At the PET-OMat-S (machine-learned potential) level, Ca2LaAl9 [R-3m] shows a lowest Γ-point phonon frequency excluding acoustic modes (imaginary reported as negative) of 92.66 cm⁻¹.
At the r2SCAN+D3(BJ) level, Na2AsPS4 [P1, No. 1] shows a lowest Γ-point phonon frequency excluding acoustic modes (imaginary reported as negative) of 64.32 cm⁻¹, a direction-averaged optical dielectric constant of 5.151 and an isotropically averaged refractive index n(λ → ∞) of 2.269.
According to r2SCAN, Ca2P2O7 [C2/m, No. 12] has a lowest Γ-point phonon frequency excluding acoustic modes (imaginary reported as negative) of 90.62 cm⁻¹, a direction-averaged optical dielectric constant of 2.638 and an isotropically averaged refractive index n(λ → ∞) of 1.624. In the lab, Ca2P2O7 (phase not stated) shows a refractive index of 1.585 (at 589 nm).
At the SevenNet-l3i5 (machine-learned potential) level, ordered BeS0.2Te0.8 [R3m, No. 160] ((10-10) plane strained biaxially by -1%) shows a lowest Γ-point phonon frequency excluding acoustic modes (imaginary reported as negative) of 44.92 cm⁻¹.
At the HSE06 level, Mo2Pd5Ir [Amm2, No. 38] shows a lowest Γ-point phonon frequency excluding acoustic modes (imaginary reported as negative) of 48.37 cm⁻¹.
According to PBEsol, SrCa2Se3 [P-3m1, No. 164] has a lowest Γ-point phonon frequency excluding acoustic modes (imaginary reported as negative) of 86.47 cm⁻¹, a direction-averaged optical dielectric constant of 5.715, an isotropically averaged refractive index n(λ → ∞) of 2.390 and a birefringence (ne − no) of 0.004.
At the HSE06 level, MgSc2Pd3 [P4/mmm, No. 123] shows a lowest Γ-point phonon frequency excluding acoustic modes (imaginary reported as negative) of 81.66 cm⁻¹.
At the HISS level, V5Si [R-3m] (remark: doubtful: the cells may differ in a second way, such as a distortion that only some of them made, so their differences needn't come from the stated change) shows a lowest Γ-point phonon frequency excluding acoustic modes (imaginary reported as negative) of -41.93 cm⁻¹.
At the vdW-DF2 level, CIN [R3m] (at 4 GPa) shows a lowest Γ-point phonon frequency excluding acoustic modes (imaginary reported as negative) of 165.8 cm⁻¹.
According to PBEsol, CsCu3SSe [P3m1, No. 156] has a lowest Γ-point phonon frequency excluding acoustic modes (imaginary reported as negative) of 58.07 cm⁻¹, a direction-averaged optical dielectric constant of 5.668 and an isotropically averaged refractive index n(λ → ∞) of 2.381.
At the PBEsol level, α-Bi2O3 [P21/c] shows a lowest Γ-point phonon frequency excluding acoustic modes (imaginary reported as negative) of 41.58 cm⁻¹, a direction-averaged optical dielectric constant of 6.868 and an isotropically averaged refractive index n(λ → ∞) of 2.621. In the lab, it shows a refractive index of 2.45 (at 589 nm).
At the PBEsol level, Hg4Zn3Se2Te5 [R3m, No. 160] (+2.4% biaxial (11-20) strain at constant perpendicular cell length) shows a lowest Γ-point phonon frequency excluding acoustic modes (imaginary reported as negative) of 16.04 cm⁻¹.
At the PBEsol level, YInAl2N4 [I-4, No. 82] shows a lowest Γ-point phonon frequency excluding acoustic modes (imaginary reported as negative) of 162.6 cm⁻¹, a direction-averaged optical dielectric constant of 6.249, an isotropically averaged refractive index n(λ → ∞) of 2.500 and a birefringence (ne − no) of -0.059.
At the PBEsol level, Ni3Ag [Pm-3m, No. 221] (same cell size and shape as Ni3In) shows a lowest Γ-point phonon frequency excluding acoustic modes (imaginary reported as negative) of 125.9 cm⁻¹.
At the MACE-MPA-0 (machine-learned potential) level, ordered Sn2.5Ge1.5C [R3m, No. 160] (under 4 GPa) shows a lowest Γ-point phonon frequency excluding acoustic modes (imaginary reported as negative) of 30.63 cm⁻¹.
At the PET-OMAD-S (machine-learned potential) level, Pb2BiI [R-3m, No. 166] shows a lowest Γ-point phonon frequency excluding acoustic modes (imaginary reported as negative) of 37.84 cm⁻¹.
According to GFN1-xTB (tight binding), WMo2S2Se4 [Cm] (+2.4% uniaxial strain along [010]) has a lowest Γ-point phonon frequency excluding acoustic modes (imaginary reported as negative) of 78.51 cm⁻¹.
According to HSE06, MoMnFeAl [P4mm, No. 99] (+3.6% biaxial (100) strain at constant perpendicular cell length) has a lowest Γ-point phonon frequency excluding acoustic modes (imaginary reported as negative) of 155.8 cm⁻¹.
At the PBEsol level, CaAg2Sn3 [P6/mmm, No. 191] (same cell size and shape as BaAg2Sn3) shows a lowest Γ-point phonon frequency excluding acoustic modes (imaginary reported as negative) of -27.35 cm⁻¹.
According to PBEsol, ordered Hf0.5Ti0.5Li [P4mm, No. 99] has a lowest Γ-point phonon frequency excluding acoustic modes (imaginary reported as negative) of 153.4 cm⁻¹, a phonon-induced electrical resistivity parallel to the basal plane at room temperature of 41.96 μΩ-cm, a c-axis ρe-ph at room temperature of 40.38 μΩ-cm, a λep of 0.378 and an electronic mean free path at room temperature of 4.888 nm.
At the SevenNet-l3i5 (machine-learned potential) level, MgLa2ZrO6 [R3, No. 146] shows a lowest Γ-point phonon frequency excluding acoustic modes (imaginary reported as negative) of 93.06 cm⁻¹.
At the PET-OMat-S+D3(BJ) (machine-learned potential) level, Sn2PtS4Se2 [P3m1, No. 156] shows a lowest Γ-point phonon frequency excluding acoustic modes (imaginary reported as negative) of 28.59 cm⁻¹.
At the PBEsol level, CsCuC2 [P4/mmm, No. 123] shows a lowest Γ-point phonon frequency excluding acoustic modes (imaginary reported as negative) of 27.37 cm⁻¹.
According to PBEsol, Ba3Fe2PbSe9 [P-3m1, No. 164] has a lowest Γ-point phonon frequency excluding acoustic modes (imaginary reported as negative) of -37.40 cm⁻¹.